Computed values

1. Ru<sub>2</sub>NbTa (space group P4/mmm): rSCAN formation energy -0.3 eV/atom
2. ScB (space group P-6m2): r2SCAN formation energy -0.7 eV/atom
3. OsBr<sub>6</sub>Cl<sub>2</sub> (space group P2<sub>1</sub>/c): r2SCAN+rVV10 formation energy -0.2 eV/atom
4. fayalite (iron(II) orthosilicate): PBE+D3 (remark: D3 may have made this false) formation energy -1.7 eV/atom; vs experiment: formation enthalpy = -1479.4 kJ/mol (fayalite, 298 K, calorimetry)